Simulation summary

Calculations on rhombohedral Ga13C2 (gallium carbide) (R-3m, rhombohedral) with BEEF-vdW yield a cell volume (hexagonal axes) of 930.0 Å³ and a number of formula units Z of 3.